Calculated properties

Task: estimate the r2SCAN meta-GGA result for Ti2FeCo (space group P4/mmm).
Answer: EFG V$_{zz}$ (Ti) 0.00 ×10²¹ V/m², EFG V$_{zz}$ (Fe) 0.55 ×10²¹ V/m², Fe-site field-gradient asymmetry parameter 0.00, EFG V$_{zz}$ (Co) -0.56 ×10²¹ V/m², Co-site field-gradient asymmetry parameter 0.00 and magnitude of e²qQ/h at the Co site 5.67 MHz

Q: What does SevenNet-0 (machine-learned potential) give for SrCaAu$_2$Ga$_2$ (space group P$\bar{3}$m1) (ε_[1$\bar{1}$00] = -1.5%, uniaxial)?
A: The lowest zone-center optical phonon frequency (negative if imaginary) is 41.42 cm-1.